DFT results

Pt3Zn [I4/mmm] was studied in HISS+SOC, where its cell volume V equals 117.7 Å³ and its number of atoms in the cell equals 8.

Within MACE-MPA-0 (machine-learned potential), ordered Na₀.₇₅Li₀.₂₅S [C222] is found to have a cell volume V (16 atoms) of 425.1 Å³.

Within optB88-vdW, PdSe [R-3m] is found to have a cell volume V (hexagonal axes, 12 atoms) of 246.0 Å³.

Pt₃Zn₃Sn₂ [Pmm2] was studied in PET-MAD-S 1.6 (machine-learned potential), where its cell volume V (8 atoms) equals 137.0 Å³.

Within SevenNet-0 (machine-learned potential), HfTe [P-6m2] is found to have a cell volume V (2 atoms) of 46.84 Å³.

LaInTe2 [Amm2] was studied in PBEsol, where its cell volume V (Z = 2) equals 240.2 Å³.

LaPdZn₁₁ [C2/m] was studied in r2SCAN, where its cell volume V equals 412.6 Å³, its number of formula units Z equals 2 and its volume per atom equals 15.87 Å³.

Within r2SCAN, ZnSiSb₂ [Pna2₁] is found to have a cell volume V (16 atoms) of 439.4 Å³.

Within LDA, Cd2STe [R3m] is found to have a cell volume V (hexagonal axes) of 345.1 Å³ and a number of formula units Z of 3.

Within PBEsol, BaCaZnP2 [Cmc21] is found to have a cell volume V of 479.4 Å³ and a number of atoms in the cell of 20.

PdPtPTe₃ [C2/m] was studied in MACE-MPA-0 (machine-learned potential), where its cell volume V equals 586.1 Å³, its number of atoms in the cell equals 24 and its volume per atom equals 24.42 Å³.

Within PBEsol, ordered Ge₀.₅Sn₀.₂₅Si₀.₂₅O₂ [P1] is found to have a cell volume V (24 atoms) of 375.8 Å³.